First-principles data

r²SCAN shifted to the HSE06 gap predicts that Na2UTiN4 (P2/m, No. 10) has a theoretical absorption onset energy minus bandgap of 0.38 eV, a lowest photon energy with direct absorption coefficient α_dir ≥ 10 μm⁻¹ of 2.77 eV, a direct contribution to the absorption coefficient at 589 nm of 1.1 per μm and a theoretical maximum power conversion efficiency of a 0.5 μm thick solar cell from direct absorption of 15.0 %. r²SCAN shifted to the HSE06 gap predicts that BiSc2IrO8 (Cmmm, No. 65) has a theoretical absorption onset energy minus bandgap of 0.13 eV, a lowest photon energy with direct absorption coefficient α_dir ≥ 10 μm⁻¹ of 2.42 eV, a direct contribution to the absorption coefficient at 589 nm of 0.00 per μm and a theoretical maximum power conversion efficiency of a 0.5 μm thick solar cell from direct absorption of 17.1 %. r²SCAN+rVV10 shifted to the HSE06 gap gives CsLa3CCl6 (C2/m, No. 12) a theoretical absorption onset energy minus bandgap of 0.16 eV, a lowest photon energy with direct absorption coefficient α_dir ≥ 10 μm⁻¹ of 1.01 eV, a direct contribution to the absorption coefficient at 589 nm of 2.2 per μm and a theoretical maximum power conversion efficiency of a 0.5 μm thick solar cell from direct absorption of 19.4 %. r²SCAN+rVV10 shifted to the HSE06 gap predicts that RbTlPuSe3 (P21/m) has a theoretical absorption onset energy minus bandgap of 0.10 eV, a lowest photon energy with direct absorption coefficient α_dir ≥ 10 μm⁻¹ of 1.32 eV, a direct contribution to the absorption coefficient at 589 nm of 20 per μm and a theoretical maximum power conversion efficiency of a 0.5 μm thick solar cell from direct absorption of 25.3 %. r²SCAN+rVV10 shifted to the HSE06 gap predicts that Rb2ZnAsH (P21/m, No. 11) has a theoretical absorption onset energy minus bandgap of 0.16 eV, a lowest photon energy with direct absorption coefficient α_dir ≥ 10 μm⁻¹ of 2.63 eV, a direct contribution to the absorption coefficient at 589 nm of 0.00 per μm and a theoretical maximum power conversion efficiency of a 0.5 μm thick solar cell from direct absorption of 12.0 %. r²SCAN shifted to the HSE06 gap predicts that Sr2CeZnS5 (Cmc21, No. 36) has a theoretical absorption onset energy minus bandgap of 0.45 eV, a lowest photon energy with direct absorption coefficient α_dir ≥ 10 μm⁻¹ of 2.86 eV, a direct contribution to the absorption coefficient at 589 nm of 0.11 per μm and a theoretical maximum power conversion efficiency of a 0.5 μm thick solar cell from direct absorption of 13.5 %. r²SCAN+U shifted to the HSE06 gap gives NiPtHfO6 (P42nm, No. 102) a theoretical absorption onset energy minus bandgap of 0.01 eV, a lowest photon energy with direct absorption coefficient α_dir ≥ 10 μm⁻¹ of 0.76 eV, a direct contribution to the absorption coefficient at 589 nm of 53 per μm and a theoretical maximum power conversion efficiency of a 0.5 μm thick solar cell from direct absorption of 23.6 %. r²SCAN+rVV10 shifted to the HSE06 gap predicts that TlPbTeI (R3m, No. 160) has a theoretical absorption onset energy minus bandgap of 0.53 eV, a lowest photon energy with direct absorption coefficient α_dir ≥ 10 μm⁻¹ of 2.46 eV, a direct contribution to the absorption coefficient at 589 nm of 1.6 per μm and a theoretical maximum power conversion efficiency of a 0.5 μm thick solar cell from direct absorption of 19.7 %. r²SCAN shifted to the HSE06 gap predicts that Cs2NpNb3O12 (R-3m) has a theoretical absorption onset energy minus bandgap of 0.88 eV, a lowest photon energy with direct absorption coefficient α_dir ≥ 10 μm⁻¹ of 3.81 eV, a direct contribution to the absorption coefficient at 589 nm of 0.00 per μm and a theoretical maximum power conversion efficiency of a 0.5 μm thick solar cell from direct absorption of 1.6 %. r²SCAN+rVV10 shifted to the HSE06 gap predicts that Na2AuBi (Cmcm, No. 63) has a theoretical absorption onset energy minus bandgap of 0.18 eV, a lowest photon energy with direct absorption coefficient α_dir ≥ 10 μm⁻¹ of 0.97 eV, a direct contribution to the absorption coefficient at 589 nm of 51 per μm and a theoretical maximum power conversion efficiency of a 0.5 μm thick solar cell from direct absorption of 19.2 %. r²SCAN+rVV10 shifted to the HSE06 gap gives AgF2 (Immm, No. 71) a theoretical absorption onset energy minus bandgap of 0.26 eV, a lowest photon energy with direct absorption coefficient α_dir ≥ 10 μm⁻¹ of 2.97 eV, a direct contribution to the absorption coefficient at 589 nm of 0.00 per μm and a theoretical maximum power conversion efficiency of a 0.5 μm thick solar cell from direct absorption of 4.7 %. r²SCAN shifted to the HSE06 gap gives ZnO (P63mc) a theoretical absorption onset energy minus bandgap of 0.01 eV, a lowest photon energy with direct absorption coefficient α_dir ≥ 10 μm⁻¹ of 3.09 eV, a direct contribution to the absorption coefficient at 589 nm of 0.00 per μm and a theoretical maximum power conversion efficiency of a 0.5 μm thick solar cell from direct absorption of 13.3 %. r²SCAN+rVV10 shifted to the HSE06 gap predicts that K2UGeTe4 (P2/m, No. 10) has a theoretical absorption onset energy minus bandgap of 0.43 eV, a lowest photon energy with direct absorption coefficient α_dir ≥ 10 μm⁻¹ of 2.22 eV, a direct contribution to the absorption coefficient at 589 nm of 5.3 per μm and a theoretical maximum power conversion efficiency of a 0.5 μm thick solar cell from direct absorption of 19.4 %. r²SCAN+rVV10 shifted to the HSE06 gap gives YTeI (Pmmn) a theoretical absorption onset energy minus bandgap of 0.74 eV, a lowest photon energy with direct absorption coefficient α_dir ≥ 10 μm⁻¹ of 2.99 eV, a direct contribution to the absorption coefficient at 589 nm of 0.00 per μm and a theoretical maximum power conversion efficiency of a 0.5 μm thick solar cell from direct absorption of 5.9 %. r²SCAN+rVV10 shifted to the HSE06 gap predicts that C12H9Cl4N2O2 (P-1, No. 2) has a theoretical absorption onset energy minus bandgap of 0.03 eV, a lowest photon energy with direct absorption coefficient α_dir ≥ 10 μm⁻¹ of 1.27 eV, a direct contribution to the absorption coefficient at 589 nm of 0.014 per μm and a theoretical maximum power conversion efficiency of a 0.5 μm thick solar cell from direct absorption of 12.3 %. r²SCAN shifted to the HSE06 gap + spin-orbit coupling gives NaBiCd2O4 (I-4m2, No. 119) a theoretical absorption onset energy minus bandgap of 0.00 eV, a lowest photon energy with direct absorption coefficient α_dir ≥ 10 μm⁻¹ of 2.51 eV, a direct contribution to the absorption coefficient at 589 nm of 7.2 per μm and a theoretical maximum power conversion efficiency of a 0.5 μm thick solar cell from direct absorption of 24.7 %. r²SCAN+U shifted to the HSE06 gap predicts that K3UI2Cl6 (C2/m, No. 12) has a theoretical absorption onset energy minus bandgap of 0.04 eV, a lowest photon energy with direct absorption coefficient α_dir ≥ 10 μm⁻¹ of 1.81 eV, a direct contribution to the absorption coefficient at 589 nm of 19 per μm and a theoretical maximum power conversion efficiency of a 0.5 μm thick solar cell from direct absorption of 26.8 %. r²SCAN shifted to the HSE06 gap gives Ba2AgSbO6 (I4/m) a theoretical absorption onset energy minus bandgap of 0.18 eV, a lowest photon energy with direct absorption coefficient α_dir ≥ 10 μm⁻¹ of 2.11 eV, a direct contribution to the absorption coefficient at 589 nm of 8.9 per μm and a theoretical maximum power conversion efficiency of a 0.5 μm thick solar cell from direct absorption of 19.4 %. r²SCAN+rVV10 shifted to the HSE06 gap gives Cs2ZnPH (P21/m) a theoretical absorption onset energy minus bandgap of 0.01 eV, a lowest photon energy with direct absorption coefficient α_dir ≥ 10 μm⁻¹ of 2.54 eV, a direct contribution to the absorption coefficient at 589 nm of 0.00 per μm and a theoretical maximum power conversion efficiency of a 0.5 μm thick solar cell from direct absorption of 16.3 %. r²SCAN shifted to the HSE06 gap gives NaPtUS3 (Cmcm, No. 63) a theoretical absorption onset energy minus bandgap of 0.14 eV, a lowest photon energy with direct absorption coefficient α_dir ≥ 10 μm⁻¹ of 1.37 eV, a direct contribution to the absorption coefficient at 589 nm of 20 per μm and a theoretical maximum power conversion efficiency of a 0.5 μm thick solar cell from direct absorption of 28.2 %. r²SCAN+rVV10 shifted to the HSE06 gap predicts that BaAgAsS4 (I-4, No. 82) has a theoretical absorption onset energy minus bandgap of 0.05 eV, a lowest photon energy with direct absorption coefficient α_dir ≥ 10 μm⁻¹ of 2.78 eV, a direct contribution to the absorption coefficient at 589 nm of 0.00 per μm and a theoretical maximum power conversion efficiency of a 0.5 μm thick solar cell from direct absorption of 9.3 %. r²SCAN+rVV10 shifted to the HSE06 gap gives RbCeNiS3 (Cmcm, No. 63) a theoretical absorption onset energy minus bandgap of 0.09 eV, a lowest photon energy with direct absorption coefficient α_dir ≥ 10 μm⁻¹ of 1.92 eV, a direct contribution to the absorption coefficient at 589 nm of 35 per μm and a theoretical maximum power conversion efficiency of a 0.5 μm thick solar cell from direct absorption of 27.2 %. r²SCAN shifted to the HSE06 gap + spin-orbit coupling predicts that Ba4BiAsO (Cmcm) has a theoretical absorption onset energy minus bandgap of 0.15 eV, a lowest photon energy with direct absorption coefficient α_dir ≥ 10 μm⁻¹ of 1.86 eV, a direct contribution to the absorption coefficient at 589 nm of 18 per μm and a theoretical maximum power conversion efficiency of a 0.5 μm thick solar cell from direct absorption of 22.9 %. r²SCAN shifted to the HSE06 gap + spin-orbit coupling gives PbPtO2 (Imma, No. 74) a theoretical absorption onset energy minus bandgap of 0.05 eV, a lowest photon energy with direct absorption coefficient α_dir ≥ 10 μm⁻¹ of 2.46 eV, a direct contribution to the absorption coefficient at 589 nm of 5.4 per μm and a theoretical maximum power conversion efficiency of a 0.5 μm thick solar cell from direct absorption of 21.9 %. r²SCAN+rVV10 shifted to the HSE06 gap gives CsNaTlAs (Imm2, No. 44) a theoretical absorption onset energy minus bandgap of 0.15 eV, a lowest photon energy with direct absorption coefficient α_dir ≥ 10 μm⁻¹ of 1.46 eV, a direct contribution to the absorption coefficient at 589 nm of 25 per μm and a theoretical maximum power conversion efficiency of a 0.5 μm thick solar cell from direct absorption of 11.3 %. r²SCAN shifted to the HSE06 gap gives TlSc5S8 (C2/m, No. 12) a theoretical absorption onset energy minus bandgap of 0.44 eV, a lowest photon energy with direct absorption coefficient α_dir ≥ 10 μm⁻¹ of 3.33 eV, a direct contribution to the absorption coefficient at 589 nm of 0.00 per μm and a theoretical maximum power conversion efficiency of a 0.5 μm thick solar cell from direct absorption of 5.4 %. r²SCAN+rVV10 shifted to the HSE06 gap predicts that Ba2HfSe3S (Immm, No. 71) has a theoretical absorption onset energy minus bandgap of 0.31 eV, a lowest photon energy with direct absorption coefficient α_dir ≥ 10 μm⁻¹ of 2.56 eV, a direct contribution to the absorption coefficient at 589 nm of 0.82 per μm and a theoretical maximum power conversion efficiency of a 0.5 μm thick solar cell from direct absorption of 19.9 %. r²SCAN+rVV10 shifted to the HSE06 gap gives C12H10BrN3O2S (P-1, No. 2) a theoretical absorption onset energy minus bandgap of 0.13 eV, a lowest photon energy with direct absorption coefficient α_dir ≥ 10 μm⁻¹ of 2.79 eV, a direct contribution to the absorption coefficient at 589 nm of 0.00 per μm and a theoretical maximum power conversion efficiency of a 0.5 μm thick solar cell from direct absorption of 7.3 %. r²SCAN+rVV10 shifted to the HSE06 gap predicts that Ba3In2As4 (C2/c, No. 15) has a theoretical absorption onset energy minus bandgap of 0.18 eV, a lowest photon energy with direct absorption coefficient α_dir ≥ 10 μm⁻¹ of 2.13 eV, a direct contribution to the absorption coefficient at 589 nm of 7.9 per μm and a theoretical maximum power conversion efficiency of a 0.5 μm thick solar cell from direct absorption of 27.7 %. r²SCAN+rVV10 shifted to the HSE06 gap gives UIClF (R3m, No. 160) a theoretical absorption onset energy minus bandgap of 0.07 eV, a lowest photon energy with direct absorption coefficient α_dir ≥ 10 μm⁻¹ of 2.90 eV, a direct contribution to the absorption coefficient at 589 nm of 0.00 per μm and a theoretical maximum power conversion efficiency of a 0.5 μm thick solar cell from direct absorption of 7.4 %. r²SCAN+rVV10 shifted to the HSE06 gap predicts that IrSb3S6 (P21/m, No. 11) has a theoretical absorption onset energy minus bandgap of 0.22 eV, a lowest photon energy with direct absorption coefficient α_dir ≥ 10 μm⁻¹ of 1.95 eV, a direct contribution to the absorption coefficient at 589 nm of 13 per μm and a theoretical maximum power conversion efficiency of a 0.5 μm thick solar cell from direct absorption of 27.2 %. r²SCAN+rVV10 shifted to the HSE06 gap gives ThSe2Br2 (C2/m) a theoretical absorption onset energy minus bandgap of 0.51 eV, a lowest photon energy with direct absorption coefficient α_dir ≥ 10 μm⁻¹ of 4.05 eV, a direct contribution to the absorption coefficient at 589 nm of 0.00 per μm and a theoretical maximum power conversion efficiency of a 0.5 μm thick solar cell from direct absorption of 8.0 %.